First-principles data

Crystal; Space group; Method; Result
BaSm2W4O16; #15; DFT-HSE06; unit-cell volume (Z = 4) 1325 Å³
Ba3IrC; #47; r2SCAN+rVV10; unit-cell volume (Z = 1) 191.6 Å³
SmPd2Al3; P6/mmm; r2SCANh; unit-cell volume (6 atoms) 106.4 Å³
LaAu5Zn; #119; DFT-PBEsol; unit-cell volume (Z = 2) 265.6 Å³
NaLi2AcP2; #164; DFT-HSE06; unit-cell volume (Z = 1) 120.7 Å³
Si5Ge3Sn2; #160; DFT-PBE; unit-cell volume (hexagonal axes, 30 atoms) 727.7 Å³
antifluorite K2SnCl6; -; DFT-r2SCAN; "unit-cell volume 999.3 Å³; number of formula units Z 4"
Sn2SiGeO8; #71; DFT-PBE; "unit-cell volume 260.1 Å³; number of atoms in the cell 24"
Ba3SrTa2O9; #176; r2SCAN+D3(BJ); "unit-cell volume 490.0 Å³; number of formula units Z 2; volume per atom 16.33 Å³"
MnP-type IrSi; -; SevenNet-l3i5 (machine-learned potential); unit-cell volume (Z = 4) 114.5 Å³
WTa3Co7Cu; P3m1; EAM (force field); "unit-cell volume 156.1 Å³; number of formula units Z 1; volume per atom 13.01 Å³"
WTa2S2Se4; #156; rev-vdW-DF2; unit-cell volume (Z = 1) 191.3 Å³
CdZnTe2; #115; DFT-PBEsol; unit-cell volume (4 atoms) 122.8 Å³
B2 CsBr; -; rev-vdW-DF2; "unit-cell volume 78.21 Å³; number of formula units Z 1; volume per atom 39.10 Å³"
RuCoPtSi6; #156; PET-OMat-S (machine-learned potential); "unit-cell volume (9 atoms) 132.9 Å³; volume per atom 14.76 Å³"
SrAgAsO4; #63; vdW-DF-cx; unit-cell volume (Z = 4) 427.6 Å³